Computed values

At the r²SCAN level, Au6Ag5In [Immm] shows a unit-cell parameter a of 4.189 Å, a cell parameter along the b axis of 8.213 Å, a c of 12.34 Å, a mass density of 14.37 g/cc, an average nearest-neighbor distance of 2.880 Å and a separation of the closest pair of atoms of 2.864 Å.
According to r²SCAN, Ba$_4$Cd [P-1] has a unit-cell parameter a of 4.342 Å, a cell parameter along the b axis of 8.165 Å, a c of 8.163 Å, a mass density of 4.085 g/cc, an average nearest-neighbor distance of 3.619 Å and an average bond length from Ba to its 2 closest atoms of 3.620 Å.
According to HSEsol, mercury telluride [F-43m] has a unit-cell parameter a of 6.477 Å. In the lab, it shows a = 6.46 Å (sphalerite, 298 K).
According to r²SCAN, Ta$_4$N$_3$ [I4/mmm] (+2.4% uniaxial strain parallel to [001]) has a unit-cell parameter a of 4.360 Å, a c of 8.783 Å, a mass density of 15.23 g/cc, an average nearest-neighbor distance of 2.184 Å, a minimum first-shell distance around Ta of 2.180 Å and a longest Ta bond length in the first coordination shell of 2.364 Å.